Computed values

compound	space group	system	functional	remark	result
Rb2TlPuO6	I4/mmm	-	DFT-r2SCAN	-	energy separation to the next valence band of the same spin 0.01 eV
Hf1 In2	Pnma	-	DFT-r2SCAN	-	interband contribution to ε2 at 0.5 eV 44; interband contribution to ε2 at 0.75 eV 29; interband contribution to ε2 at 1 eV 30; interband contribution to ε2 at 1.25 eV 26; interband contribution to ε2 at 1.5 eV 25; interband contribution to ε2 at 2 eV 24
Al2 Ho3 Ni6	Im-3m	-	DFT-r2SCAN	-	ratio of absorption cross-section to particle volume for a small sphere suspended in water at wavelengths of 400 to 700 nm 18 μm²/μm³; ratio of absorption cross-section to particle volume for a small sphere suspended in water at wavelengths of 700 to 1350 nm 4.7 μm²/μm³
Br2 Cs7 H2 Sb1	Imm2	-	r2SCAN+rVV10	-	electron band mass 0.46 m_0
Hf1 Nb5	C2/m	cell parameters taken from TiNb5	HLE17	-	electronic DOS in a window of about ±0.2 eV centered on the Fermi energy 1.501 states/eV per atom
Ac1 Dy2 Na3 Te6	C2/m	-	r2SCAN+rVV10	4f levels left out	energy above hull (E_hull) 12 meV/atom; density 5.86 g cm⁻³; E_form (SOC) -1.567 eV/atom
HfCo2In	Fm-3m	-	DFT-r2SCAN	-	a-axis lattice constant 6.212 Å; density 11.39 g cm⁻³; mean nearest-neighbour distance 2.690 Å
F2 Se2 Sr2 Zn1	P-4m2	cell parameters taken from Sr2ZnTe2F2	DFT-r2SCAN	-	lowest q = 0 optical phonon frequency ν_opt (minus sign if imaginary) 45.63 cm^-1
NbSiSe	P4/nmm	sheet, 1 layer	HISS+SOC	-	theoretical bandgap 0.00 eV
hydrogen on an interstitial interface site of a WSi2(110) film on Si(111)	-	at a coverage of 1.95 × 10¹⁴ atoms cm⁻²	DFT-HSE06	another sort of site lies lower; a nearly equal site gives another shift; a lone dopant may differ; an idealized interface; the same calculation in r2SCAN failed its lab check	barrier height for electrons (ΦB,n) 0.22 eV; valence-band Schottky barrier 0.94 eV
CsTe2O6	Fd-3m	neutral Cs vacancy, 36-atom cell	HSE12+SOC	-	electronic DOS in a window of about ±0.4 eV centered on the Fermi energy 0.061 states/eV per atom
FeOCl-type TiNBr	-	-	HSE06 + SOC	-	undoped Seebeck coefficient at 900 K 73 μV K⁻¹
Cl5 Mn2 Rb1	Cmcm	-	r2SCAN+U+rVV10	-	specific heat at constant volume at 298 K 0.510 J/(g K)
Ba2 Ce1 Cu2 Te5	C2/m	-	r2SCAN+rVV10	-	Cu quadrupolar coupling constant CQ (absolute value) 12.3 MHz; maximum copper nuclear quadrupole resonance (NQR) frequency 6.23 MHz
Al4 C1 O4	Cmc21	N replacing O, 4a (0, 0.2, 0.84)	DFT-HSE06	-	transition level ε(+/0) measured from the VBM 0.59 eV; transition level ε(+/0) measured down from the CBM 4.59 eV; transition level ε(0/-) measured from the VBM 2.20 eV; transition level ε(0/-) measured down from the CBM 2.98 eV
Gd1 P2 S7 Tl2	C2/m	-	r2SCAN+rVV10	-	effective density of states at the valence band edge at 300 K 6e+19 per cm³; energy separation to the next valence band of the same spin 0.01 eV; absolute VBM↑–VBM↓ separation 0.05 eV
GaAlP2	P-4m2	-	DFT-r2SCAN	-	maximum phonon frequency 478 cm^-1; maximum longitudinal phonon frequency at the Gamma point 477 cm^-1; DOS-weighted average phonon frequency ωav 280 cm^-1; Debye temperature ΘD based on the mean phonon frequency ⟨ω⟩ 537 K; width of the widest forbidden frequency range between phonon bands 21 cm^-1; zero-point vibrational energy 52.1 meV/atom
CrB-type VB	Cmcm	-	HSE06 + SOC	-	intrinsic c-axis conductivity normalised by the relaxation time τ at 300 K 400 ×10¹⁸ per Ω m s; intrinsic c-axis conductivity normalised by the relaxation time τ at 600 K 390 ×10¹⁸ per Ω m s; intrinsic c-axis conductivity normalised by the relaxation time τ at 900 K 390 ×10¹⁸ per Ω m s
Nb1 O8 Ta1 Y2	P2	-	OFR2	-	threshold energy for strong absorption (10 per micrometer) 4.345 eV; R(589 nm) 16.14 %; real refractive index (589 nm) 2.343; absorption index k at 589 nm 0.000; real refractive index (193 nm) 2.470; absorption index k at 193 nm 0.982
Al5 As5 Ga1 Sb1	Pmm2	+3% [100]/[010] shear strain	DFT-HSE06	-	theoretical direct band gap 1.611 eV; direction-averaged hole mass mh (harmonic mean) 0.273 m_0; strain energy per atom 1.996 meV/atom; shear stress σs 0.906 GPa
Au2 Ga2 Mg1 Sc1	P-3m1	-	DFT-r2SCAN	metallic, and in good metals electrons carry most of the heat	B/G ratio 2.36; vl 3.93 km s⁻¹; sound velocity vT (shear mode) 2.04 km s⁻¹; average sound velocity 2.29 km s⁻¹; Debye characteristic temperature 260 K; minimum lattice contribution to the thermal conductivity 0.65 W/(m·K)
Ag1 As2 Nb1 O8	P-3m1	-	DFT-r2SCAN	-	energy above hull (E_hull) 74 meV/atom; cohesive energy per atom 4.72 eV/atom; density 4.76 g cm⁻³
Al1 Co1 Rh1 Ru1	P3m1	(11-20)-oriented surface, d_slab = 4.1 Å	DFT-r2SCAN	-	surface energy 2.33 J/m²
Cs2TcBr4Cl2	C2/m	-	DFT-HSE06	-	theoretical bandgap 2.91 eV
Fe4 Ni8 Y1	C2/m	neutral O at an interstitial site, 26-atom simulation cell	r2SCAN+rVV10	-	electronic DOS in a window of about ±0.4 eV centered on the Fermi energy 0.705 states/eV per atom; degree of spin polarisation around EF -57.13 %; net spin magnetic moment per cell 33.17 Bohr magnetons; largest on-site spin moment 2.937 Bohr magnetons
Mg3Pd4Ga7	C2/m	-	DFT-r2SCAN	-	optical dielectric constant (real part, 633 nm) -3.9; ε2 at 633 nm 22
Au2(Se2O5)(SeO3)2	C2/c	interstitial Cu	r2SCAN with HSE06 band edges	further charges may be stable	number of unpaired spins in charge state +2 1; number of unpaired spins in charge state +1 0.00; number of unpaired spins in charge state 0 1
H2 S3 Se1 V2	Pm	-	vdW-DF2	-	threshold energy for strong absorption (10 per micrometer) 1.747 eV; R(589 nm) 53.80 %; real refractive index (589 nm) 5.433; absorption index k at 589 nm 2.377; real refractive index (193 nm) 0.791; absorption index k at 193 nm 1.414
Al4 O8 Ti1	C2/m	-	DFT-r2SCAN	-	optical dielectric constant 3.48; ionic contribution to the dielectric constant 18.2; index of refraction (n) 1.87; refractive index anisotropy (Δn) 0.169; normal-incidence reflectance below the band gap 0.091; optical polarizability 14.3 Å³ per formula unit
Ba4 N4 Ti1	P-1	N vacancy, atomic position 2i: 0.08, 0.64, 0.14	DD-RSH-CAM	further charges may be stable	transition level ε(2+/+) measured from the VBM 0.74 eV; transition level ε(2+/+) measured down from the CBM 1.17 eV; transition level ε(+/0) measured from the VBM 1.90 eV; transition level ε(+/0) measured down from the CBM 0.01 eV
Bi1 Fe3 O6	R-3	-	r2SCAN+U+rVV10	-	mean atomic volume 12.4 Å^3/atom
Au2 Nb3	I4/mmm	-	DFT-r2SCAN	-	1D u_rms(Nb) at 0 K 0.034 Å; 1D u_rms(Au) at 0 K 0.032 Å